First-principles data

crystalline TaZrN<sub>2</sub> deposited on a-HfO<sub>2</sub>; r2SCAN meta-GGA (remark: a learned potential made the glass; this method failed its lab check); EWF: 4.062 eV
Ni3Ga on amorphous HfO2; r2SCAN meta-GGA (remark: a learned potential made the glass; this method failed a lab check: effective work function on HfO₂); EWF: 4.164 eV
largely disordered Pb<sub>3</sub>Ir deposited on a-Al<sub>2</sub>O<sub>3</sub>, interfacial oxygen 4.5 nm⁻²; r2SCAN meta-GGA (remark: a learned potential made the glass; this method failed its lab check); EWF: 4.563 eV
NbTi deposited on a-SiO<sub>2</sub>; r2SCAN meta-GGA (remark: a learned potential made the glass); EWF: 3.928 eV; separated-electrode WF: 3.618 eV; unrelaxed W<sub>sep</sub>: 2.971 J/m2
crystalline TaTiN<sub>2</sub> deposited on a-ZrO<sub>2</sub>, interfacial oxygen 2 nm⁻²; r2SCAN meta-GGA (remark: a learned potential made the glass; this method failed its lab check); EWF: 4.050 eV
Ti<sub>3</sub>Pd deposited on a-Al<sub>2</sub>O<sub>3</sub>; r2SCAN meta-GGA (remark: a learned potential made the glass; this method failed a lab check: effective work function on HfO₂); EWF: 3.83 eV
BiIn deposited on a-SiO<sub>2</sub>; r2SCAN meta-GGA (remark: a learned potential made the glass); EWF: 4.07 eV; separated-electrode WF: 4.05 eV; unrelaxed W<sub>sep</sub>: 0.114 J/m2
crystalline Ru<sub>3</sub>Al deposited on a-HfSiO<sub>4</sub>, interfacial oxygen 2 nm⁻²; r2SCAN meta-GGA (remark: a learned potential made the glass; this method failed its lab check); EWF: 4.846 eV
Ti<sub>3</sub>Cu deposited on a-HfSiO<sub>4</sub>; r2SCAN meta-GGA (remark: a learned potential made the glass; this method failed a lab check: effective work function on HfO₂); EWF: 3.92 eV
crystalline Ni<sub>3</sub>Al deposited on a-Al<sub>2</sub>O<sub>3</sub>, interfacial oxygen 4.5 nm⁻²; r2SCAN meta-GGA (remark: a learned potential made the glass; this method failed its lab check); EWF: 5.226 eV
Ba3Ga on amorphous HfO2; r2SCAN meta-GGA (remark: a learned potential made the glass; this method failed a lab check: effective work function on HfO₂); EWF: 3.260 eV
Nb deposited on a-ZrO<sub>2</sub>; r2SCAN meta-GGA (remark: a learned potential made the glass; this method failed a lab check: effective work function on HfO₂); EWF: 3.89 eV